Computed values

At the r²SCAN+rVV10 level, C14H16MnN2O6 (P2_1/c) shows a single-layer thickness (outermost atoms, center to center) of 11.33 Å, a bulk interlayer spacing of 9.66 Å and a shortest interlayer contact distance d_min of 2.33 Å.